PbMgCo2F8 (space group P2/m) / r2SCAN+U shifted to the HSE06 gap / refractive index extrapolated to infinite wavelength 1.59 / electronic dielectric constant 2.52 / optical constant n at 589 nm 1.60 / optical birefringence (λ → ∞) 0.029 / double refraction for 589 nm light 0.030 / Abbe number 49
Ba2AuIn4Ge3 (space group P-4m2) / r²SCAN / N(EF) with SOC 0.33 per eV per atom
SnGeSi (space group P3m1) / GFN1-xTB (tight binding) / volume 26.0 A^3/atom
CsAtBr4 (space group C2/c) / r2SCAN+rVV10 / formation energy relative to the convex hull 0.0 meV/atom / density 4.80 g/cm3 / formation energy with SOC -0.891 eV per atom
Ba3InRhO6 (space group R-3c), conduction electrons / HSE06 + spin-orbit coupling / 600 K Seebeck coefficient when doped to 1e+18 carriers per cubic centimeter -486 μV K⁻¹ / 600 K Seebeck coefficient when doped to 1e+19 carriers per cubic centimeter -292 μV K⁻¹ / 600 K Seebeck coefficient when doped to 1e+20 carriers per cubic centimeter -125 μV K⁻¹
MgGaAlTe4 (space group I-4) / r2SCAN+rVV10 (remark: without LO-TO splitting) / top zone-centre optical mode 317 cm^-1
Au6In2Sb (space group P-3m1) / r²SCAN / Sb 5s orbital occupancy per atom 1.8 / Sb 5s-band center vs. EF (occupied states) -9.48 eV / Sb 5p orbital occupancy per atom 3.3 / Sb 5p-band center vs. EF (occupied states) -4.17 eV
Rb3NaAg2H6 (space group P-3m1) / r²SCAN / calculated smallest direct gap 2.38 eV
Mg9GaSn2 (space group P4/mmm) / r²SCAN / N(EF) with SOC 0.32 per eV per atom
Mg4TaN4 (space group P-1) / r²SCAN / formation energy from the elements -1.08 eV per atom
Y2MnIr3Ge4 (space group P-4m2) / r²SCAN / electronic density of states at the Fermi level N(EF) 0.51 per eV per atom
Zr6CoPt2 (space group Amm2) / r²SCAN (remark: metallic, and in good metals electrons carry most of the heat) / K/μ 4.13 / P-wave velocity VP 4.34 km/s / shear wave velocity 1.86 km/s / mean sound velocity vm 2.10 km/s / Debye characteristic temperature 231 K / theoretical minimum κL 0.61 W/m-K
CdPtF6 (space group P-31c) / r²SCAN / electron effective mass for density of states calculations 4.3 m₀ / conduction-band effective DOS at room temperature 2.2e+20 cm⁻³ / energy separation to the next conduction band 0.11 eV / effective mass of holes 8.3 m₀ / hole density-of-states effective mass 17 m₀ / effective density of states in the valence band at room temperature 1.7e+21 cm⁻³
SrBi2O4 (space group C2/m) / HSE06+D3 / formation energy from the elements -1.75 eV per atom
ditin trioxide (Sn2O3) (space group C2/m) / r2SCAN+rVV10 / stiffness coefficient c46 28.6 GPa
TaSi3C4 (space group Amm2), Nb_Ta, on 1 of 4 sublattice sites / GFN1-xTB (tight binding) / mean density of states in a window of roughly ±0.4 eV centred on EF 0.422 states/eV per atom